First-principles data

According to r²SCAN, orthorhombic BaCu2Ga [#59] has a Re εr at 633 nm wavelength of -5.6 and an optical dielectric constant (imaginary part, 633 nm) of 15.

According to r²SCAN, tetragonal TiCuSiAs [#129] has a Re εr at 633 nm wavelength of 5.9 and an optical dielectric constant (imaginary part, 633 nm) of 19.

At the r²SCAN level, monoclinic Mg2In8Sn [#12] shows a Re εr at 633 nm wavelength of -33 and an optical dielectric constant (imaginary part, 633 nm) of 19.

At the r²SCAN level, tetragonal ordered CoGa0.5Al0.5 [#123] shows an optical dielectric constant (imaginary part, 633 nm) of 16.

At the r2SCAN+rVV10 level, tetragonal Ba2Ag3SnSb4 [#115] shows a Re εr at 633 nm wavelength of 7.4 and an optical dielectric constant (imaginary part, 633 nm) of 16.

According to r²SCAN, orthorhombic TaNb2Pt3 [#51] has a Re εr at 633 nm wavelength of -5.8 and an optical dielectric constant (imaginary part, 633 nm) of 34.

At the r²SCAN level, In5Sn2Bi [Pbam] shows a Re εr at 633 nm wavelength of -22 and an optical dielectric constant (imaginary part, 633 nm) of 27.

At the r²SCAN level, rhombohedral La4Ag2GaAl [#166] shows a Re εr at 633 nm wavelength of -1.2 and an optical dielectric constant (imaginary part, 633 nm) of 19.

At the r²SCAN level, tetragonal SrTaO3 [#127] shows a Re εr at 633 nm wavelength of -1.7 and an optical dielectric constant (imaginary part, 633 nm) of 0.42.

At the r²SCAN level, orthorhombic ScMn2BC [#63] shows a Re εr at 633 nm wavelength of 3.3 and an optical dielectric constant (imaginary part, 633 nm) of 24.

According to r²SCAN, cubic La3Rh4Sn13 [#223] has a Re εr at 633 nm wavelength of 2.2 and an optical dielectric constant (imaginary part, 633 nm) of 29.

According to r²SCAN, rhombohedral Cs2YZn3F12 [#166] has a Re εr at 633 nm wavelength of 1.5 and an optical dielectric constant (imaginary part, 633 nm) of 0.45.